Calculated properties

| formula | space group | theory | result |
|---|---|---|---|
| Ga1 Ge7 Zr4 | Pmm2 | DFT (r2SCAN) | unit cell volume 218.0 Å³; number of atoms in the cell 12 |
| ordered Ge₀.₂Si₀.₈ | R3m | DFT (PBE) | unit cell volume (hexagonal axes, 30 atoms) 630.1 Å³ |
| Nb2 Pd1 S4 | C2/m | DFT-LDA | unit cell volume (Z = 2) 232.7 Å³ |
| Ag2 Ga1 In1 Se4 | I4̄ | PET-MAD-S 1.6 (machine-learned potential) | unit-cell volume 422.4 Å³; number of formula units Z 2 |
| S5 Se2 Sn7 | C2/m | DFT (PBEsol) | volume of the unit cell 683.4 Å³; number of formula units Z 2 |
| ilmenite NaSbO₃ | R3̄ | r2SCAN+rVV10 | volume of the unit cell (hexagonal axes, Z = 6) 383.1 Å³ |
| CaI₂·8H₂O | P1̄ | r2SCAN+rVV10 | cell volume (Z = 2) 598.3 Å³ |
| Ni1 S6 Ti3 | R3̄ | DFT (PBEsol) | unit cell volume (hexagonal axes) 479.8 Å³; number of formula units Z 3; volume per atom 15.99 Å³ |
| Cd | P-3m1 | DFT (r2SCAN) | conventional cell volume 115.2 Å³; number of atoms in the cell 5; volume per atom 23.05 Å³ |
| Ga1 Mg1 Pt6 | P4/mmm | HSE03+SOC | cell volume 119.6 Å³; number of formula units Z 1; volume per atom 14.95 Å³ |
| Li2PbO3 | C2/m | DFT (PBE) | unit cell volume 270.7 Å³; number of formula units Z 4; volume per atom 11.28 Å³ |
| C1 Cu1 Nb2 S2 | P3m1 | DFT (PBEsol) | unit cell volume (Z = 1) 85.59 Å³ |
| usovite-type Ba₂CaMnFe₂F₁₄ | - | r2SCAN+U | cell volume 1108 Å³; number of formula units Z 4 |
| Rb2SeCl6 | Fm-3m | SCAN | volume of the conventional unit cell 982.4 Å³; number of atoms in the cell 36; volume per atom 27.29 Å³ |
| Be1 Mg2 N2 | R3̄m | DFT (r2SCAN) | unit cell volume (hexagonal axes, 15 atoms) 185.4 Å³ |
| Hf4 N5 Zr1 | I4/mmm | PET-MAD-S 1.6 (machine-learned potential) | volume of the conventional unit cell 234.6 Å³; number of formula units Z 2 |